formula	space group	functional	remark	ΔE_f [eV per atom]	observed
PdV7Ge4	P-3m1	HSE	doubtful: it includes the strain energy of another functional's geometry	-0.3	-
BaAlAs2O8	P-3m1	LDA	-	-2.2	-
ordered Cu2Te0.5Se2.5	I4/m	BEEF-vdW	-	0.0	-
Ba2MgAg6Al	R-3m	r²SCAN	-	-0.2	-
SnF4	Cmmm	r2SCAN+rVV10	-	-2.6	SnF4 (I4/mmm): formation enthalpy -1188 kJ/mol (298.15 K)
CaIn2Te4	I-4	r2SCAN+rVV10	-	-0.8	-
Ca3PClBr2	P4/mmm	SCAN	-	-2.2	-
NbMn4Zn	F-43m	r²SCAN	-	0.1	-